DFT results

compound	symmetry	case	theory	remark	most favorable charge state for all E$_{F}$ from VBM to CBM [e]
2H-tungsten disulfide	-	defect pair of Cl replacing S and Nb replacing W (Cl$_{\mathrm{S}}$–Nb$_{\mathrm{W}}$)	hybrid DFT (HSE06)	shallow levels aren't counted	0
diamond cubic Si	Fd-3m	Ga on Si's site next to interstitial Na	hybrid DFT (HSE06)	shallow levels aren't counted	0